Calculated properties

r²SCAN+rVV10 predicts that BaAgSb (space group R3m, #160) has a m*_DOS (electrons) of 1.8 m₀, a 300 K effective density of conduction-band states NC of 6e+19 cm⁻³, an energy separation between the two lowest conduction bands of 0.44 eV, an effective mass (holes) of 0.26 m₀, a hole density-of-states effective mass of 0.55 m₀ and a valence-band effective DOS at room temperature of 1e+19 cm⁻³.

r²SCAN+rVV10 predicts that monoclinic Pt3Si(10-1) grown on cubic CsH(110) has a shortest nearest-neighbour distance across the interface of 1.54 Å and an interface dipole barrier of 3.86 eV.

r²SCAN+rVV10 predicts that Ba2SrSnSe4 (space group P2/m) has an elastic shear modulus of 24.9 GPa, a modulus of elasticity in tension of 63.1 GPa, a lateral contraction ratio ν of 0.27, a calculated density of 5.11 g cm⁻³, a bulk modulus B of 45.1 GPa and a universal elastic anisotropy (AU) of 1.5.

r2SCAN predicts that YMo2Ga4 (space group I4/mmm, #139) has a mean Y Bader volume of 15.0 Å^3, a mean Mo Bader volume of 17.5 Å^3 and a mean Ga Bader volume of 16.8 Å^3.

r²SCAN + SOC gives holes in Cu2SnS3 (space group Cmc21) (remark: The undoped crystal's own electrons and holes change the coefficient by 10 μV/K or more up to 10¹⁹ per cm³ at 300 K, up to 10²⁰ at 600 K and up to 10²⁰ at 900 K, and the second set's often at heavier doping and lower temperature too. Those values, of which some even have their sign reversed, hang on the gap, and on giving electrons and holes the same relaxation time. r2SCAN usually makes a gap too narrow. HSE06 gives these bands a gap of 0.70 eV) a maximum power factor per unit relaxation time (PF/τ) at room temperature of 12 ×10¹⁰ W/(m K² s), a maximum power factor per unit relaxation time (PF/τ) at 600 K of 33 ×10¹⁰ W/(m K² s) and a maximum power factor per unit relaxation time (PF/τ) at 900 K of 48 ×10¹⁰ W/(m K² s).

r²SCAN+rVV10 predicts that CsAcAu2Sb2 (space group P-3m1, #164) has a distance between the nearest gold and antimony atoms of 2.74 Å, a distance between the nearest actinium and gold atoms of 3.40 Å and a distance between the nearest cesium and antimony atoms of 3.92 Å.

r2SCAN predicts that half-Heusler TiPtSn (space group F-43m, #216) has a frequency of the highest polar LO mode of 239 cm⁻¹.

r²SCAN+rVV10 gives C9H13EuN4O9 (space group P-1, #2) a spin polarization of the current of 44 %.

optB88-vdW predicts that hafnium diselenide (HfSe2) (space group R-3m, #166) has a lowest ω_opt(Γ) (< 0 if imaginary) of 89.58 cm⁻¹.

PBEsol gives Mn2CrB6 (space group P6/mmm, #191) an electronic DOS in a window of about ±0.2 eV centered on the Fermi energy of 0.454 states/eV per atom, a degree of spin polarisation around EF of 25.83 %, a maximum atom-resolved spin moment of 1.751 μB, a spin-orbit-induced magnetic anisotropy energy (positive for an easy axis) of -0.065 meV/atom, a uniaxial magnetocrystalline anisotropy constant Ku (positive for easy axis) of -1.413 MJ/m³ and an orbital moment of the most magnetic element of 0.001 μB.

r2SCAN predicts that TaCoNi2 (space group Pmmn, #59) has a calculated density of 12.29 g cm⁻³, an energy relative to competing phases of 4 meV/atom, an atomization energy per atom of 5.76 eV/atom and a DOS at the Fermi level of 0.39 per eV per atom.

r²SCAN+U predicts that Cu3(PO4)2·H2O (space group C2/c, #15) has an average Bader charge of Cu of 1.33 e, an average Bader charge of H of 0.65 e, an average Bader charge of P of 3.88 e and an average Bader charge of O of -1.45 e.